Simulation summary

CmZnPO (R-3m)
functional: r2SCAN
ΔEf: -1.96 eV per atom

PdNiSn (P4/nmm, no. 129)
functional: PET-OMat-S (machine-learned potential)
ΔEf: -0.32 eV per atom

Rb2SrTa2O7 (I4/mmm, no. 139)
functional: r2SCAN
ΔEf: -2.98 eV per atom

La2FeRuGe2 (P21/m, no. 11), 2 + 2 superlattice
functional: LDA
remark: doubtful: it includes the strain energy of another functional's geometry
ΔEf: -0.61 eV per atom

Rb2Mn2US6 (C2/m, no. 12)
functional: r²SCAN+rVV10
ΔEf: -1.36 eV per atom

Ba2RhN (P4/mmm, no. 123)
functional: r²SCAN+rVV10
ΔEf: -0.55 eV per atom

CaNbO3 (R-3c)
functional: PBEsol
ΔEf: -2.92 eV per atom

Ir0.254Al0.746 (Fm-3m, no. 225), configurationally random alloy
functional: r2SCAN
ΔEf: -0.47 eV per atom

TiV3Cr8 (P-4m2, no. 115)
functional: LDA
remark: doubtful: it includes the strain energy of another functional's geometry
ΔEf: 0.02 eV per atom

MgWO4 (P-1)
functional: r²SCANh
ΔEf: -2.60 eV per atom
experiment: MgWO4 (P2/c): formation enthalpy -2.619 eV/atom (298 K)

monoclinic Ga2O3
functional: rev-vdW-DF2
ΔEf: -1.96 eV per atom
experiment: formation enthalpy -2.24 eV/atom (298 K)

ordered LaCuZn0.5Cd0.5 (P-3m1, no. 164)
functional: r2SCAN
ΔEf: -0.25 eV per atom

TaNbIrAl3 (P63mc, no. 186)
functional: BEEF-vdW
ΔEf: -0.61 eV per atom

SnGeS3 (P-31m)
functional: LDA
ΔEf: -0.40 eV per atom

K2Cu2MgCl6 (C2/m, no. 12)
functional: r²SCAN+rVV10
ΔEf: -1.64 eV per atom

BaLaPuO6 (P-31c, no. 163)
functional: r2SCAN
ΔEf: -2.99 eV per atom

Cs2Rb3TlBr6 (C2/m, no. 12)
functional: r²SCAN+rVV10
ΔEf: -1.81 eV per atom

Nb2NiSe2S4 (C2/m, no. 12)
functional: r²SCAN+rVV10
ΔEf: -0.90 eV per atom

MgHf2Co3 (P4/mmm, no. 123)
functional: r2SCAN
ΔEf: -0.23 eV per atom

CePd2Si2 (I4/mmm)
functional: r2SCAN
ΔEf: -0.94 eV per atom

Ca2Ir2B (Immm, no. 71)
functional: r2SCAN
ΔEf: -0.50 eV per atom

BaPbSn2O6 (Pmm2, no. 25)
functional: TPSS
remark: doubtful: it includes the strain energy of another functional's geometry
ΔEf: -1.94 eV per atom

CsK2ScCl6 (R3, no. 146)
functional: r²SCAN+rVV10
ΔEf: -2.39 eV per atom

Sr2SnSiGe (Pm, no. 6)
functional: r2SCAN
ΔEf: -0.58 eV per atom